Crystal	Symmetry	Case	Method	Result	observed
YFe2Ge2	I4/mmm	(100) surface, 3.9 Å film	PBEsol+DMFT	electronic specific-heat coefficient γ 58.80 mJ/(mol K²)	-
Ni3In with Pt on 7 of 18 Ni sites and Al on 2 of 6 In sites	-	-	DFT (r2SCAN)	excess volume relative to the pure elements -8.78 %; heat of formation (ΔH$_{form}$) -0.347 eV/atom; energy relative to competing phases 0.059 eV/atom	-
Pt$_{4}$Ti$_{2}$HfSb$_{4}$	I-42m, No. 121	-	DFT (r2SCAN)	molar heat capacity at constant volume at 50 K 89 J/(mol K); molar heat capacity at constant volume at 100 K 185 J/(mol K); molar heat capacity at constant volume at 200 K 245 J/(mol K); molar heat capacity at constant volume at 298 K 261 J/(mol K); molar heat capacity at constant volume at 600 K 271 J/(mol K); molar heat capacity at constant volume at 1000 K 273 J/(mol K)	-
Np$_{2}$Cs$_{2}$Se$_{5}$	Cmce, No. 64	-	r²SCAN+rVV10	hull distance 41 meV per atom; crystal binding energy relative to isolated atoms 4.36 eV per atom; DOS at E$_{F}$ 0.13 per eV per atom; bare Sommerfeld coefficient 2.79 mJ/(mol K²); D$_{calc}$ 6.83 g/cm3; spin-orbit-corrected formation energy per atom -1.581 eV per atom	-
Li$_{2}$Na$_{2}$B$_{2}$O$_{5}$	Cmcm, No. 63	-	DFT (r2SCAN)	50 K vibrational entropy 9 J/(mol K); 100 K vibrational entropy 41 J/(mol K); 200 K vibrational entropy 113 J/(mol K); 298 K vibrational entropy 177 J/(mol K); 600 K vibrational entropy 323 J/(mol K); 1000 K vibrational entropy 450 J/(mol K)	-
Al$_{2}$NiHf$_{3}$C	Fd-3m, No. 227	-	DFT (r2SCAN)	hull distance 0.0 meV per atom; crystal binding energy relative to isolated atoms 6.27 eV per atom; DOS at E$_{F}$ 0.50 per eV per atom; bare Sommerfeld coefficient 8.19 mJ/(mol K²); D$_{calc}$ 10.23 g/cm3; spin-orbit-corrected formation energy per atom -0.770 eV per atom	-
IrRhSr$_{2}$O$_{6}$	C2/m, No. 12	-	DFT (r2SCAN)	hull distance 26 meV per atom; crystal binding energy relative to isolated atoms 5.15 eV per atom; DOS at E$_{F}$ 0.09 per eV per atom; bare Sommerfeld coefficient 2.2 mJ/(mol K²); D$_{calc}$ 7.67 g/cm3	-
In$_{3}$MnMg$_{2}$S$_{8}$	C2/m, No. 12	-	DFT (r2SCAN)	50 K vibrational entropy 39 J/(mol K); 100 K vibrational entropy 125 J/(mol K); 200 K vibrational entropy 290 J/(mol K); 298 K vibrational entropy 410 J/(mol K); 600 K vibrational entropy 641 J/(mol K); 1000 K vibrational entropy 818 J/(mol K)	-
PdAg$_{3}$Br$_{6}$Cl$_{2}$	C2/m, No. 12	-	r²SCAN+rVV10	hull distance 26 meV per atom; crystal binding energy relative to isolated atoms 2.53 eV per atom; DOS at E$_{F}$ 0.56 per eV per atom; bare Sommerfeld coefficient 15.7 mJ/(mol K²); D$_{calc}$ 5.33 g/cm3	-
Mn$_{2}$Sr$_{2}$OSe$_{2}$F$_{2}$	I4/mmm, No. 139	-	DFT (r2SCAN)	50 K vibrational entropy 32.4 J/(mol K); 100 K vibrational entropy 101.7 J/(mol K); 200 K vibrational entropy 216.9 J/(mol K); 298 K vibrational entropy 297.0 J/(mol K); 600 K vibrational entropy 447.3 J/(mol K); 1000 K vibrational entropy 559.8 J/(mol K)	-
Ir$_{5}$W	Cmmm, No. 65	-	DFT (r2SCAN)	hull distance 10 meV per atom; crystal binding energy relative to isolated atoms 7.50 eV per atom; DOS at E$_{F}$ 0.60 per eV per atom; bare Sommerfeld coefficient 8.52 mJ/(mol K²); D$_{calc}$ 21.96 g/cm3; spin-orbit-corrected formation energy per atom -0.231 eV per atom	-
RuBC	Amm2, No. 38	-	PBEsol+DMFT	electronic specific-heat coefficient γ 5.049 mJ/(mol K²)	-
Ti$_{3}$Se$_{4}$	C2/m, No. 12	+1.5% uniaxial strain along [001], other dimensions held	PBEsol+DMFT	electronic specific-heat coefficient γ 24.108 mJ/(mol K²)	-
Pd$_{3}$BaTe$_{2}$	C2/m, No. 12	-	DFT (r2SCAN)	hull distance 104 meV per atom; crystal binding energy relative to isolated atoms 3.93 eV per atom; DOS at E$_{F}$ 0.47 per eV per atom; bare Sommerfeld coefficient 6.66 mJ/(mol K²); D$_{calc}$ 8.05 g/cm3; spin-orbit-corrected formation energy per atom -0.777 eV per atom	-
InTaCo$_{2}$	Fm-3m, No. 225	-	DFT (r2SCAN)	hull distance 0.0 meV per atom; crystal binding energy relative to isolated atoms 5.10 eV per atom; DOS at E$_{F}$ 0.19 per eV per atom; bare Sommerfeld coefficient 1.84 mJ/(mol K²); D$_{calc}$ 11.97 g/cm3; spin-orbit-corrected formation energy per atom -0.145 eV per atom	-
SnPd$_{5}$Sc	P4/mmm, No. 123	-	DFT (r2SCAN)	hull distance 11 meV per atom; crystal binding energy relative to isolated atoms 4.68 eV per atom; DOS at E$_{F}$ 0.21 per eV per atom; bare Sommerfeld coefficient 3.57 mJ/(mol K²); D$_{calc}$ 9.65 g/cm3; spin-orbit-corrected formation energy per atom -0.705 eV per atom	-
ZnCsH$_{3}$	P2$_{1}$/c, No. 14	-	DFT (r2SCAN)	molar heat capacity at constant volume at 50 K 35.5 J/(mol K); molar heat capacity at constant volume at 100 K 47.0 J/(mol K); molar heat capacity at constant volume at 200 K 63.0 J/(mol K); molar heat capacity at constant volume at 298 K 75.5 J/(mol K); molar heat capacity at constant volume at 600 K 99.5 J/(mol K); molar heat capacity at constant volume at 1000 K 113.0 J/(mol K)	-
FeTa$_{3}$	Pm-3n, No. 223	-	PBEsol+DMFT	electronic specific-heat coefficient γ 8.580 mJ/(mol K²)	-
InSb$_{2}$S$_{4}$Cl	C2/m, No. 12	-	r²SCAN+rVV10	molar heat capacity at constant volume at 50 K 62.4 J/(mol K); molar heat capacity at constant volume at 100 K 121.6 J/(mol K); molar heat capacity at constant volume at 200 K 171.2 J/(mol K); molar heat capacity at constant volume at 298 K 185.6 J/(mol K); molar heat capacity at constant volume at 600 K 196.0 J/(mol K); molar heat capacity at constant volume at 1000 K 198.4 J/(mol K)	-
GaPtZr$_{2}$	P2$_{1}$/m, No. 11	-	DFT (r2SCAN)	hull distance 79 meV per atom; crystal binding energy relative to isolated atoms 5.86 eV per atom; DOS at E$_{F}$ 0.85 per eV per atom; bare Sommerfeld coefficient 8.00 mJ/(mol K²); D$_{calc}$ 9.59 g/cm3; spin-orbit-corrected formation energy per atom -0.892 eV per atom	-
NiY$_{2}$SrO$_{5}$	P4/mbm, No. 127	-	PET-MAD, harmonic, at constant volume, on a structure that the potential relaxed and DFT didn't	harmonic heat capacity at 298 K by a learned potential 184.5 J/(mol K)	-
delafossite copper aluminum oxide (CuAlO2)	R-3m, No. 166	-	DFT (r2SCAN)	directionally averaged linear coefficient of thermal expansion (CTE) at 300 K 5.961 ×10⁻⁶ K⁻¹; average Grüneisen parameter at 300 K 1.112; C$_{P}$(T = 300 K) 70.28 J/(mol K); S_298.15 63.72 J/(mol K)	linear thermal expansion coefficient = 4.1 10⁻⁶/K (delafossite, along c, 298 to 1273 K), standard entropy = 67 J/(mol K) (298 K)
NpK$_{3}$O$_{4}$	P2/c, No. 13	-	DFT (r2SCAN)	molar heat capacity at constant volume at 50 K 45.6 J/(mol K); molar heat capacity at constant volume at 100 K 96.8 J/(mol K); molar heat capacity at constant volume at 200 K 152.8 J/(mol K); molar heat capacity at constant volume at 298 K 174.4 J/(mol K); molar heat capacity at constant volume at 600 K 192.0 J/(mol K); molar heat capacity at constant volume at 1000 K 196.8 J/(mol K)	-
Pd$_{3}$Zr	Pm-3m, No. 221	-	DFT (r2SCAN)	hull distance 27 meV per atom; crystal binding energy relative to isolated atoms 5.32 eV per atom; DOS at E$_{F}$ 0.25 per eV per atom; bare Sommerfeld coefficient 2.32 mJ/(mol K²); D$_{calc}$ 10.66 g/cm3	-
La2Pt4GaSn3	P-4m2	-	DFT (r2SCAN)	hull distance 21 meV per atom; crystal binding energy relative to isolated atoms 5.31 eV per atom; DOS at E$_{F}$ 0.50 per eV per atom; bare Sommerfeld coefficient 11.9 mJ/(mol K²); D$_{calc}$ 11.2 g/cm3; spin-orbit-corrected formation energy per atom -0.967 eV per atom	-
RhNiCs$_{2}$S$_{4}$	P2/c, No. 13	2 + 2 superlattice	PBEsol+DMFT	electronic specific-heat coefficient γ 35.176 mJ/(mol K²)	-
AlNi$_{2}$Ta	Fm-3m, No. 225	+0.5% biaxial strain in the (001) plane	PBEsol+DMFT	electronic specific-heat coefficient γ 5.532 mJ/(mol K²)	unstrained AlNi2Ta (Heusler, Fm-3m): Sommerfeld coefficient = 10.008 mJ/(mol K²)
GaCoHf$_{4}$	P4/mcc, No. 124	-	DFT (r2SCAN)	hull distance 51 meV per atom; crystal binding energy relative to isolated atoms 5.82 eV per atom; DOS at E$_{F}$ 1.17 per eV per atom; bare Sommerfeld coefficient 16.56 mJ/(mol K²); D$_{calc}$ 12.4 g/cm3; spin-orbit-corrected formation energy per atom -0.327 eV per atom	-
VMg$_{2}$F$_{6}$	P4$_{2}$/mnm, No. 136	-	r²SCAN+U	50 K vibrational entropy 6.3 J/(mol K); 100 K vibrational entropy 36.0 J/(mol K); 200 K vibrational entropy 111.6 J/(mol K); 298 K vibrational entropy 178.2 J/(mol K); 600 K vibrational entropy 318.6 J/(mol K); 1000 K vibrational entropy 429.3 J/(mol K)	-
La2Ni2O5	C2/c	-	r²SCAN+U	molar heat capacity at constant volume at 50 K 35.1 J/(mol K); molar heat capacity at constant volume at 100 K 88.2 J/(mol K); molar heat capacity at constant volume at 200 K 153.0 J/(mol K); molar heat capacity at constant volume at 298 K 183.6 J/(mol K); molar heat capacity at constant volume at 600 K 212.4 J/(mol K); molar heat capacity at constant volume at 1000 K 219.6 J/(mol K)	-
Sc2Co3Ir3B4	P6/mmm	+2.25% shear strain between [1-100] and [0001]	PBEsol+DMFT	electronic specific-heat coefficient γ 28.58 mJ/(mol K²)	-
MoVN	P4/nmm, No. 129	(1 0 0) surface plane, 5.8 Å film	PBEsol+DMFT	electronic specific-heat coefficient γ 8.034 mJ/(mol K²)	-